First-principles data

Mn1 O3 Zr1 (R3c) by r2SCAN+U+rVV10 -> enthalpy of formation -3.06 eV per atom
trirubidium antimonide (Rb3Sb) (Fm-3m), keeping the K3Sb lattice by HSE06@PBE -> calculated band gap 1.65 eV [observed: unstrained Rb3Sb (β, Fm-3m): band gap = 1.0 eV]
Cd1 Cs1 Cu1 Se2 (Cccm) by r2SCAN+rVV10 -> mean atomic volume 26.6 Å^3/atom
Ca2 Ge1 Mn2 Sn1 (P4mm), transition: Néel by r2SCAN+rVV10 fit to orders -> paramagnetic Curie temperature θ_p by total-energy mapping of magnetic orders -1138 K, magnon bandwidth from energy mapping 127 meV
As2 Ca1 Cd2 (P-3m1), (11-20)-oriented surface, atoms: as cut by r2SCAN -> depth of the valence band maximum below the vacuum level in semilocal DFT 3.95 eV, surface χ (semilocal DFT) 3.08 eV
Ge, doped with 10^20.15 cm⁻³ Ga, grown at 700 °C by r2SCAN -> log₁₀(p/cm⁻³) 20.15, acceptor transition level relative to the VBM 0.00847 eV, log₁₀ of the solubility C_sol in cm⁻³ 20.82, supersaturation (μ − μ_sat) -0.494 eV
Hf1 Rh1 Sn1 (P-62c) by r2SCAN -> ρ_calc 11.88 g/cc, decomposition energy (negative if stable) -29 meV per atom, energy of cohesion 5.79 eV per atom, Fermi-level density of states 0.38 per eV per atom
Co1 Pt3 Si4 (Pm) by PBE -> calculated band gap 0.00 eV
Ag1 Cu1 Sb2 (P-3m1) by PBEsol -> frequency of the lowest Γ-point optical mode (negative values denote imaginary frequencies) 73.90 1/cm, phonon-limited basal-plane resistivity at 300 K 14.48 μΩ-cm, e-ph resistivity at 300 K (I ∥ c) 17.96 μΩ-cm, electron-phonon interaction constant lambda 0.684, electron mean free path λ (300 K) 7.069 nm
Ba1 O6 Sn1 Te1 (P312) by r2SCAN -> magnetic moment per atom 0.00 μB per atom
Fe1 Ga1 Mn1 O4 (Imma), transition: Curie by r2SCAN linear response, mean field -> mean-field T_C from linear-response exchange parameters 675 K
Ba2Fe3O6Te (I4/mmm) by r2SCAN -> magnetic moment per atom 0.00 μB per atom
As3 K2 Sn3 Tl1 (P3m1) by r2SCAN -> ρ_calc 5.11 g/cc, decomposition energy (negative if stable) 39 meV per atom, energy of cohesion 2.80 eV per atom, Fermi-level density of states 0.15 per eV per atom
In2 Ir1 Li1 (Fm-3m) by LDA -> density of states N(E) averaged over approximately E_F ± 0.2 eV 0.351 states/eV per atom, average Fermi velocity 9.184 10⁵ m/s
As1 Ba2 Cl1 (R-3m) by r2SCAN+rVV10 -> pressure coefficient of the mean refractive index 35.85 10⁻³ per GPa, largest stress-optical coefficient 21.38 per TPa, largest longitudinal-mode acousto-optic figure of merit 53.5 10⁻¹⁵ s³/kg, largest Brillouin scattering figure of merit n⁷p²/ρv 1485.5 10⁻⁹ m² s/kg
phosphorus-doped ZnTe with a dopant concentration of 10^19.86 cm⁻³, grown at 1000 °C and anion share 0.5 by r2SCAN -> log₁₀(p/cm⁻³) 19.86, common logarithm of the compensating charge per cubic centimetre 14.05, log₁₀ of the solubility C_sol in cm⁻³ 20.16, supersaturation (μ − μ_sat) -0.171 eV
Cd7 Cl2 Se6 (P-4m2) by r2SCAN+rVV10 -> magnetic moment per atom 0.00 μB per atom
P1 Pd1 Zr1 (Pnma) by r2SCAN -> magnetic moment per atom 0.00 μB per atom
zincblende beryllium sulphide, under 3 GPa by LDA -> calculated direct gap E_g,dir 5.883 eV
CdCl2-type nickel diiodide, freestanding sheet, 1L nanosheet by PBE+D3(BJ) (remark: not the ground state) -> energy of cleavage 0.28 J/m²
Bi1 Zr1 (Cmcm) by r2SCAN+rVV10 -> magnetic moment per atom 0.00 μB per atom
KNa2(IO3)3 (P3c1) by r2SCAN -> calculated minimum vertical gap between the valence and conduction bands 3.30 eV
dibarium magnesium disilicate (Ba2MgSi2O7) (P-421m) by r2SCAN -> enthalpy of formation -3.22 eV per atom
AlIn3P4 (P-43m), neutral P interstitial, 32-atom cell, from the pure elements by SevenNet-l3i5+D3(BJ) (machine-learned potential) -> ΔE_f 1.90 eV